DFT results

intermetallic HfTiMn4Rh6 (#12) by GGA-PBE → net moment 17.97 μB/formula unit
LiLuTe2 (lithium lutetium telluride) (#156) by r²SCAN+rVV10 → net magnetic moment 0.00 μB per formula unit
Sn2P2S6 (#148) by r²SCAN+rVV10 → net moment per formula unit 0.00 μB
Ga7Sn8RuF40 (P-1) by r²SCAN (remark: the magnetic order is undecided) → total spin moment 1.00 μB per formula unit
CrMoSi3C5 (R3m) by r²SCAN (remark: another spin order may be lower) → net moment 2.07 μB/formula unit
Rb2LiScCl6 (Fm-3m) by r²SCAN+rVV10 → net magnetic moment 0.00 μB per formula unit
Au5VO4 (C2/c) by r²SCAN+U → total magnetic moment per formula unit 0.00 μB
Sc2SnN (scandium tin nitride) (#194) by r²SCAN+rVV10 → total magnetization per formula unit 0.00 μB
intermetallic Fe4Rh3 (#12) by r²SCAN → net moment 15.3 μB/formula unit
perovskite EuTiO3 (#221) by PW91 (remark: other calculations of this phase find no net moment) → total magnetization per formula unit 6.98 μB
intermetallic Nb2Co7 (#69) by r²SCAN → magnetic moment 9.78 μB per formula unit
intermetallic LiY4Cr3Sn4 (#186) by GGA-PBE (remark: another spin order may be lower) → net magnetic moment 12.5 μB per formula unit
KHSO5·H2O (C2/c) by r²SCAN+rVV10 → magnetic moment 0.00 μB/formula unit
BaPb2Cl6 (barium lead chloride) (#189) by r²SCAN+rVV10 → net moment 0.00 μB/formula unit
AgSnF6 (silver tin fluoride) (#2) by r²SCAN+rVV10 → total magnetic moment per formula unit 0.00 μB
RbOsF6 (rubidium osmium fluoride) (#166) by GGA-PBEsol (remark: other calculations of this phase find no net moment) → magnetic moment 3.00 μB per formula unit
Co2Ge (Cmcm) by r²SCAN → total magnetization per formula unit 2.83 μB
marcasite-type OsP2 (#58) by r²SCAN → net magnetic moment 0.00 μB per formula unit
Sr7Mn4SnSb4O24 (#1) by HSE → total magnetization per formula unit 16.0 μB
MgMn6Sn3Ge3 (magnesium manganese tin germanide) (#187) by r²SCAN (remark: another spin order may be lower) → net moment 15.97 μB/formula unit
Gd2CuO4 (I4/mmm) by revPBE (remark: in its own antiferromagnetic order) → total spin moment per formula unit 0.00 μB
SrNiMnGe2 (I-4m2) by GGA-PBEsol → net magnetic moment 2.77 μB per formula unit
intermetallic V8Tc (#139) by r²SCAN → net magnetic moment 0.00 μB per formula unit
Mn4AlW2SiO12 (#2) by r²SCAN+U → net magnetic moment 0.00 μB per formula unit
Li2TlAs (lithium thallium arsenide) (#160) by r²SCAN → net magnetic moment 0.00 μB per formula unit
intermetallic IrCo7Ni2 (#12) by r²SCAN → magnetic moment 15.13 μB/formula unit
TiSeS (#62) by GGA-PBEsol → magnetic moment 0.00 μB per formula unit
TlTaSe3 (Pnma) by r²SCAN+rVV10 → total magnetization per formula unit 0.00 μB
intermetallic FeMnNi3 (#44) by HSE (remark: another spin order may be lower) → total magnetic moment per formula unit 9.02 μB
Mg2Fe2SnSb (magnesium iron tin antimonide) (#62) by GGA-PBE (remark: another spin order may be lower) → net magnetic moment 4.23 μB per formula unit
Ir2MnF12 (I-42d) by PBE+U (remark: another spin order may be lower) → net magnetic moment 1.01 μB per formula unit
CuMnGaTe4 (P4122) by r²SCAN+rVV10 → total magnetic moment 3.11 μB/formula unit